Calculated properties

CrSiTe3 (R-3) by r²SCAN+D3(BJ) → unit cell volume (hexagonal axes, Z = 6) 830.8 Å³
monoclinic LaBr2Cl (P2_1/m, no. 11) by r²SCAN+rVV10 → unit cell volume 233.8 Å³, number of formula units Z 2